NiGeO₄ [I4₁md] by r2SCAN+U => conventional cell volume 215.8 Å³, number of atoms in the cell 24
MoP [P-6m2] by r2SCAN+D3(BJ) => unit cell volume 28.41 Å³, number of formula units Z 1
cadmium zinc selenide CdZn₃Se₄ [P3m1] by PBEsol => unit-cell volume 190.7 Å³, number of formula units Z 1, volume per atom 23.84 Å³
Zr-Pd-Cu compound ZrPd₁₂Cu₆ [R3̄] by r2SCAN => unit cell volume (hexagonal axes) 811.7 Å³, number of atoms in the cell 57, volume per atom 14.24 Å³
titanium indium silicide TiInSi [Cmcm] by HSE12 => volume of the conventional unit cell (12 atoms) 205.7 Å³
half-Heusler ZrNiSn [F-43m] by PBEsol => unit cell volume 223.6 Å³, number of atoms in the cell 12, volume per atom 18.64 Å³
tungsten molybdenum nitride W₅MoN₆ [P6̄m2] by BEEF-vdW => unit cell volume (Z = 1) 124.8 Å³
ScGaInBN₄ [Pm] by HSE06 => cell volume (Z = 1) 91.96 Å³, volume per atom 11.49 Å³
MgO [Fm-3m] by PBEsol => conventional cell volume (Z = 4) 75.11 Å³
BaAgInSe3 [P21/m] by r2SCAN+rVV10 => conventional cell volume 319.1 Å³, number of atoms in the cell 12, volume per atom 26.59 Å³
Rh-Ti-Al compound Rh₁₂Ti₃Al [Fmm2] by PET-MAD-S 1.6 (machine-learned potential) => cell volume V (64 atoms) 896.1 Å³
calcium yttrium silicide Ca₂Y₃Si₃ [P6₃/mcm] by r2SCAN => conventional cell volume (16 atoms) 408.0 Å³
Zr2AuAs4 [P-4m2] by HSE12s+SOC => unit cell volume (Z = 1) 135.2 Å³
ScTaS4 [P2/m] by r2SCAN+D3(BJ) => conventional cell volume (Z = 1) 126.3 Å³
mercury lead fluoride HgPbF₄ [P4/mmm] by PBEsol => cell volume 93.10 Å³, number of formula units Z 1, volume per atom 15.52 Å³
zirconium molybdenum boride Zr₁₈Mo₈B₃ [C2/m] by PBEsol => unit-cell volume (Z = 2) 1083 Å³
WMoSe₃Te [C2/m] by PBE+D3(BJ) => cell volume 502.1 Å³, number of atoms in the cell 24
titanium tungsten silicide Ti₂WSi₂ [P4/mbm] by PBEsol => unit cell volume 144.2 Å³, number of formula units Z 2
platinum palladium silicide PtPdSi₂ [Pmn2₁] by PET-OMat-S (machine-learned potential) => unit cell volume 121.7 Å³, number of atoms in the cell 8
Zr-Pd-Ga compound ZrPd₅Ga₂ [I4/mmm] by r2SCAN => unit cell volume (Z = 2) 243.4 Å³, volume per atom 15.21 Å³
manganese tungsten oxide Mn₂WO₆ [P312] by r2SCAN+rVV10 => volume of the unit cell 95.22 Å³, number of atoms in the cell 9
cadmium titanium oxide Cd₂TiO₄ [C2/m] by PBEsol => unit cell volume (14 atoms) 166.8 Å³
NiVOF₅ [P1̄] by r2SCAN+U+rVV10 => unit-cell volume (Z = 2) 183.0 Å³
gold palladium cobalt germanide AuPdCo₂Ge₄ [Pm] by PBE => volume of the conventional unit cell (8 atoms) 123.4 Å³, volume per atom 15.43 Å³
Cu-Tl compound CuTl₂ [Fm3̄m] by r2SCAN => volume of the unit cell (Z = 4) 281.4 Å³
LiSiBO₄ [I4̄] by r2SCAN => unit cell volume (Z = 2) 131.2 Å³
CuPt-type InGaAs₂ by PBEsol => unit-cell volume (hexagonal axes) 306.3 Å³, number of formula units Z 3
scandium hafnium nitride Sc₃Hf₅N₈ [R3̄m] by SevenNet-0 (machine-learned potential) => unit cell volume (hexagonal axes, 48 atoms) 556.7 Å³, volume per atom 11.60 Å³
Zr-Sc-Ru-Rh compound Zr₃Sc₃Ru₂Rh₄ [I4/mmm] by r2SCAN => volume of the unit cell (24 atoms) 408.7 Å³
yttrium manganese carbide Y₂Mn₄C₅ [C2/m] by r2SCAN => conventional cell volume (Z = 2) 256.7 Å³
Sr₄P₃N [Cm] by PBEsol => cell volume 474.1 Å³, number of atoms in the cell 16, volume per atom 29.63 Å³
scandium bismuth iron oxide ScBi₂FeO₆ [R3̄] by r2SCAN => volume of the conventional unit cell (hexagonal axes, 30 atoms) 395.2 Å³, volume per atom 13.17 Å³